Calculated properties

| formula | space group | theory | magnetic moment per atom [Bohr magnetons per atom] |
|---|---|---|---|
| Fe3Co4Ga | Im-3m | r2SCAN meta-GGA | 1.86 |